Simulation summary

Antisite silver on the cadmium sublattice ($\mathrm{Ag_{Cd}}$) in stannite Ag$_{2}$CdGeSe$_{4}$ (in the growth that favours it most) was studied in r2SCAN+rVV10 with HSE06 band edges, where its defect formation energy at mid-gap equals 0.22 eV. tetragonal HfCoGa$_{2}$ [I4mm, #107] was studied in r2SCAN, where its ρλ product along the least favorable axis equals 85.7 ×10⁻¹⁶ Ω m². Within r2SCAN, wurtzite-derived Mg2SbN3 [Cmc21] is found to have a volumetric mass density of 4.35 g/cm3, a formation energy ΔE$_{cp}$ relative to the most competing phases of -14 meV/atom and a crystal binding energy relative to isolated atoms of 3.92 eV/atom. monoclinic C$_{12}$H$_{10}$CuN$_{4}$O$_{4}$ [P2$_{1}$/c, #14] was studied in r2SCAN+rVV10, where its mean Bader basin volume V$_{Bader}$ of Cu equals 11.7 Å³, its mean Bader basin volume V$_{Bader}$ of C equals 10.8 Å³, its mean Bader basin volume V$_{Bader}$ of O equals 14.2 Å³, its mean Bader basin volume V$_{Bader}$ of N equals 9.9 Å³ and its mean Bader basin volume V$_{Bader}$ of H equals 6.0 Å³. Within r2SCAN, Mn2Co2Ni2InGa [P-4m2] is found to have a ΔH$_{f}$ of -0.25 eV/atom. Cr on Si's site in BaSi2O5 [C2/c] (site 8f at 0.07 0.11 0.77) was studied in r2SCAN with HSE06 band edges, where its 0–0 transition energy for hole capture starting from charge state -1 equals 4.38 eV, its E$_{rel}$ (h⁺ capture at q = -1) equals 1.77 eV, its average phonon energy ⟨ħω⟩ for hole trapping at a defect of charge -1 equals 70 meV, its Huang–Rhys factor S (lower bound, hole capture, q = -1) equals 25.4 and its luminescence peak if a centre of charge -1 captures a hole radiatively equals 2.60 eV. B2 cobalt aluminide was studied in PBEsol, where its electronic DOS in a window of about ±0.2 eV centered on the Fermi energy equals 0.490 states/eV per atom, its avg. Fermi velocity v$_{F}$ equals 3.107 10⁵ m/s and its energy per atom referenced to the P213 structure equals -182.8 meV/atom. Within r2SCAN, hexagonal SmRu$_{2}$ [P6$_{3}$/mmc, #194] is found to have an ε$_{2}$^inter(0.5 eV) of 84, an ε$_{2}$^inter(0.75 eV) of 71, an ε$_{2}$^inter(1 eV) of 57, an ε$_{2}$^inter(1.25 eV) of 46, an ε$_{2}$^inter(1.5 eV) of 43 and an ε$_{2}$^inter(2 eV) of 37.